DFT results

r2SCAN run on Sr2PN3 (space group Cmce), at 300 K finished: cubic forces at classical thermal displacements percent of harmonic = 14, four phonon percent of heat carrying phonons scattering = 5, tunnelling percent of conductivity = 4
r²SCAN+rVV10 run on AuAsO2 (space group C2), at 300 K finished: cubic forces at classical thermal displacements percent of harmonic = 16, four phonon percent of heat carrying phonons scattering = 27, tunnelling percent of conductivity = 6
r2SCAN run on hexagonal molybdenum disilicide, calculated at 600 K finished: cubic forces at classical thermal displacements percent of harmonic = 16, four phonon percent of heat carrying phonons scattering = 7, tunnelling percent of conductivity = 4
r²SCAN+U run on alpha-cobalt metavanadate, calculated at 600 K finished: cubic forces at classical thermal displacements percent of harmonic = 21, four phonon percent of heat carrying phonons scattering = 16, tunnelling percent of conductivity = 25
r2SCAN run on NaNdO2 (space group I41/amd), at 600 K finished: cubic forces at classical thermal displacements percent of harmonic = 25, four phonon percent of heat carrying phonons scattering = 28, tunnelling percent of conductivity = 17
r²SCAN+U run on monoclinic yttrium cobalt palladium oxide Y2CoPdO6 (space group P21/c, no. 14), calculated at 300 K finished: cubic forces at classical thermal displacements percent of harmonic = 15, four phonon percent of heat carrying phonons scattering = 7, tunnelling percent of conductivity = 9
r2SCAN run on hexagonal Hf2N2S (space group P63/mmc, no. 194), calculated at 600 K finished: cubic forces at classical thermal displacements percent of harmonic = 18, four phonon percent of heat carrying phonons scattering = 7, tunnelling percent of conductivity = 2
r2SCAN run on orthorhombic Gd2GeB2O8 (space group Pbcn, no. 60), calculated at 300 K finished: cubic forces at classical thermal displacements percent of harmonic = 12, four phonon percent of heat carrying phonons scattering = 4, tunnelling percent of conductivity = 7
r2SCAN run on BaHf(PO4)2 (space group P-3), at 300 K finished: cubic forces at classical thermal displacements percent of harmonic = 13
r²SCAN+rVV10 run on triclinic MgAl2Te2Se2 (space group P1, no. 1), calculated at 300 K finished: cubic forces at classical thermal displacements percent of harmonic = 18, four phonon percent of heat carrying phonons scattering = 8, tunnelling percent of conductivity = 1
r²SCAN+U run on FeSc2SnO6 (space group P1), at 300 K finished: cubic forces at classical thermal displacements percent of harmonic = 16, four phonon percent of heat carrying phonons scattering = 4, tunnelling percent of conductivity = 4
r2SCAN run on monoclinic strontium zirconium tin oxide Sr2ZrSnO6 (space group P21/c, no. 14), calculated at 600 K finished: cubic forces at classical thermal displacements percent of harmonic = 20, four phonon percent of heat carrying phonons scattering = 15, tunnelling percent of conductivity = 28
r2SCAN run on TaSbO5 (space group C2/c), at 300 K finished: cubic forces at classical thermal displacements percent of harmonic = 12, four phonon percent of heat carrying phonons scattering = 19, tunnelling percent of conductivity = 16
r2SCAN run on monoclinic gallium aluminum phosphide GaAl2P3 (space group Cc, no. 9), calculated at 300 K finished: cubic forces at classical thermal displacements percent of harmonic = 16, four phonon percent of heat carrying phonons scattering = 5
r2SCAN run on orthorhombic gadolinium lutetium oxide GdLu7O12 (space group I212121, no. 24), calculated at 600 K finished: cubic forces at classical thermal displacements percent of harmonic = 21, four phonon percent of heat carrying phonons scattering = 5, tunnelling percent of conductivity = 16
r²SCAN+rVV10 run on orthorhombic Ca2GaSbSe5 (space group Cmc21, no. 36), calculated at 300 K finished: cubic forces at classical thermal displacements percent of harmonic = 19, four phonon percent of heat carrying phonons scattering = 9, tunnelling percent of conductivity = 27